First-principles data

formula  space group  functional  elastic shear modulus [GPa]  Young modulus [GPa]  Poisson's ratio ν  ρ [g/cm^3]  inverse volume compressibility [GPa]  universal anisotropy
MnNi₄Al  No. 12  r2SCAN  76.7  202  0.31  7.74  181  2.4